Compound & Space group & System & Method & Remark & Result & expt. \\
\hline
hexagonal Nb$_{3}$S$_{4}$ & P6$_{3}$/m & - & r²SCAN & - & intraband plasma frequency Ω$_{p}$ 1.7 eV; root-mean-square Fermi velocity 0.19 ×10⁶ m/s; Allen–Dynes logarithmically averaged phonon energy 19 meV; ħω̄_2 24 meV; λ⟨ω²⟩ 440 meV²; phonon energy at 50% of the integrated e-ph coupling strength λ 19 meV & - \\
orthorhombic CsCoScSe$_{3}$ & Cmcm & at 300 K & r2SCAN+rVV10 & - & a-axis κ$_{ph}$ within one 100 nm crystallite 2.7 W m⁻¹ K⁻¹; κ$_{L}$ along b in a single 100 nm grain 0.69 W m⁻¹ K⁻¹; lattice contribution to the thermal conductivity along c within one grain of size 100 nm 1.7 W m⁻¹ K⁻¹ & - \\
TiWAlC & P-3m1 & - & GGA-PBEsol & - & C$_{33}$ 319.6 GPa; C$_{44}$ 149.9 GPa; Poisson's ratio (Voigt–Reuss–Hill average) 0.213; longitudinal sound velocity v$_{l}$ (polycrystalline) 6.290 km s⁻¹; transverse acoustic velocity v$_{T}$ in polycrystalline form 3.797 km s⁻¹; θ$_{D}$ from elastic constants 528.2 K & - \\
tetragonal Ca$_{2}$GeSiN$_{4}$ & I$\bar{4}$ & substitutional C impurity at the N site & r2SCAN with HSE06 band edges & - & triple donor level (3+/2+) above E$_{v}$ 0.87 eV; triple donor level (3+/2+) below E$_{c}$ 4.14 eV; acceptor level (0/−) above E$_{v}$ 1.90 eV; acceptor level (0/−) below E$_{c}$ 3.11 eV & - \\
hexagonal CsLiSe & P$\bar{6}$m2 & - & PET-OMAD-S (machine-learned potential) & - & wavenumber of the lowest-lying optical phonon at the Brillouin zone centre (negative if imaginary) 73.83 1/cm & - \\
hexagonal Y$_{2}$CoAl$_{3}$ & P6$_{3}$/mmc & - & r²SCAN & - & yttrium 4d density of states at the Fermi energy per eV per yttrium atom 0.71; cobalt 3d density of states at the Fermi energy per eV per cobalt atom 0.58; aluminum 3p density of states at the Fermi energy per eV per aluminum atom 0.20 & - \\
monoclinic Ca$_{2}$Ni$_{3}$Zn$_{2}$ & C2/m & - & r²SCAN & - & L* (CIELAB colour) 81; CIE 1976 a* coordinate 0.00; CIELAB yellow-blue coordinate b* 2; chroma in the CIE L*a*b* colour space 2 & - \\
ZrSnPtS6 & P3m1 & - & rVV10 & - & wavenumber of the lowest-lying optical phonon at the Brillouin zone centre (negative if imaginary) 25.91 1/cm & - \\
Ta2Sn2S7Se & P3m1 & +3% shear strain between [11-20] and [1-100] & HSE & - & computed band gap 0.00 eV & - \\
Cs2PbICl3 & I4mm & - & r2SCAN shifted to the HSE06 gap with spin–orbit coupling & - & computed absorption onset relative to the band gap 0.00 eV; photon energy hν at the 10 per micron onset of direct absorption 3.64 eV; α$_{direct}$ at λ = 589 nm 0.00 per μm; ideal solar cell efficiency η (thickness L = 0.5 μm, direct absorption) 15.1 % & - \\
Pt3Sb & I4/mmm & electrons & r2SCAN with spin–orbit coupling & The undoped crystal's own electrons and holes change the coefficient by 10 μV/K or more up to 10²¹ per cm³ at 300 K, up to 10²¹ at 600 K and up to 10²¹ at 900 K, and the second set's often at heavier doping and lower temperature too. Those values hang on the overlap, and on giving electrons and holes the same relaxation time. HSE06 gives these bands no gap & thermopower at room temperature for a doping level of 1e+18 cm⁻³ -7 uV/K; thermopower at room temperature for a doping level of 1e+19 cm⁻³ -6 uV/K; thermopower at room temperature for a doping level of 1e+20 cm⁻³ -6 uV/K; thermopower at room temperature for a doping level of 1e+21 cm⁻³ -3 uV/K & - \\
orthorhombic Gd$_{2}$Ni$_{2}$In & Cmmm & (001)-oriented surface, terminated by 2 Gd, with Ni$_{2}$In beneath and, on the other side, Ni$_{2}$In-terminated, with 2 Gd beneath & r²SCAN & - & average surface energy 1.42 J m⁻²; directionally averaged mean tensile surface stress f 1.1 N/m & - \\
AlSn4Sb5 & R3m & - & r2SCAN+rVV10 & - & crystal density 4.89 g cm⁻³ & - \\
monoclinic Sr$_{2}$CrPaS$_{6}$ & P2$_{1}$/c & at 600 K & r²SCAN & - & median mean free path of heat carriers 23 nm; median phonon group velocity (heat-carrying modes) 2.4 km s⁻¹; median relaxation time of heat-carrying phonons 7.5 ps & - \\
LaPdSb3 & Pbcm & - & r2SCAN+rVV10 & - & palladium electric field gradient (V$_{zz}$) 0.81 ×10²¹ V/m²; Pd quadrupolar asymmetry parameter η$_{Q}$ 0.25; absolute value of eQV_zz/h at the palladium nucleus 12.9 MHz; highest nuclear quadrupole resonance frequency of palladium 3.81 MHz & - \\
tetragonal Si$_{3}$C$_{4}$ & P4$_{2}$/mnm & - & HSE & - & E$_{f}$ 0.12 eV/atom & - \\
monoclinic KLaCr$_{2}$O$_{8}$ & P2$_{1}$/c & - & r²SCAN & - & Cr–O nearest-neighbor distance 1.60 Å; La–O nearest-neighbor distance 2.49 Å; K–O nearest-neighbor distance 2.73 Å & - \\
hexagonal ZrNi$_{6}$P$_{4}$ & P$\bar{6}$m2 & - & SevenNet-l3i5 (machine-learned potential) & - & C$_{44}$ 44.90 GPa; Poisson's ratio (Voigt–Reuss–Hill average) 0.386; longitudinal sound velocity v$_{l}$ (polycrystalline) 6.199 km s⁻¹; transverse acoustic velocity v$_{T}$ in polycrystalline form 2.673 km s⁻¹; θ$_{D}$ from elastic constants 392.2 K & - \\
tetragonal AgCuCdSiSe$_{4}$ & I$\bar{4}$ & (101)-oriented surface, terminated by a half-occupied layer of Cd, with Se beneath & r²SCAN & - & average surface energy 0.41 J m⁻²; directionally averaged mean tensile surface stress f -0.2 N/m & - \\
monoclinic Rb$_{3}$KAu$_{2}$As$_{2}$ & Pm & - & HSE & - & computed band gap 1.55 eV & - \\
In2Zr5N3 & R-3m & - & r²SCAN & - & ω$_{log}$ (r2SCAN) 23.5 meV; defect-free London length λ$_{L}$ with the r2SCAN functional 86 nm; coherence length ξ of the defect-free superconductor calculated with the r2SCAN functional 213 nm; relative spread of the superconducting gap Δ$_{k}$ across the Fermi surface in r2SCAN 78 %; λ⟨ω²⟩ (r2SCAN) 511 meV² & - \\
hexagonal CaCu$_{2}$Sn & P6$_{3}$/mmc & - & r²SCAN & - & reflectance trough wavelength 480 nm; reflectance R(λ$_{dip}$) 41 % & - \\
Ga2AtBr & C2/m & - & r2SCAN+rVV10 & - & E_above_hull 18 meV atom⁻¹; crystal density 5.10 g cm⁻³; heat of formation with spin-orbit effects included -0.380 eV/atom & - \\
rock salt magnesium selenide & Fm$\bar{3}$m & - & r²SCAN & - & cell volume per atom 20.4 Å^3/atom & - \\
Sc3Pt2Zn3 & P-62m & - & r²SCAN & - & g(E$_{F}$) 0.61 per eV per atom & - \\
CH4N2Se & P4/nmm & at 0.5 GPa & rev-vdW-DF2 & - & electron band mass 0.79 mₑ & - \\
orthorhombic lithium metagermanate (Li$_{2}$GeO$_{3}$) & Cmc2$_{1}$ & - & r²SCAN & - & static relative permittivity 6.4 & static permittivity = 9.5 (single crystal, SAW substrate) \\
ScPd2Si3 & C2/m & - & r²SCAN & - & g(E$_{F}$) 0.44 per eV per atom & - \\
tetragonal ZrSnO$_{4}$ & I4$_{1}$/a & - & r²SCAN & - & computed band gap 3.95 eV & - \\
hexagonal Ta$_{5}$Ga$_{4}$ & P6$_{3}$/mcm & - & r²SCAN & - & tantalum 5d density of states at the Fermi energy per eV per tantalum atom 0.40; gallium 4s density of states at the Fermi energy per eV per gallium atom 0.011; gallium 4p density of states at the Fermi energy per eV per gallium atom 0.095 & - \\
triclinic C$_{6}$H$_{11}$NO$_{2}$ & P$\bar{1}$ & +1% uniaxial strain along [010] & r2SCAN+D3(BJ) & doubtful: a label or description may not fit the structure that was computed & electron band mass 2.39 mₑ & - \\
triclinic AgRu$_{2}$(P$_{2}$O$_{7}$)$_{2}$ & P$\bar{1}$ & (01$\bar{1}$)-oriented surface, O-terminated, with Ag, P and O beneath and, on the other side, O-terminated, with P and O beneath & r²SCAN & - & average surface energy 0.83 J m⁻²; directionally averaged mean tensile surface stress f 0.2 N/m & - \\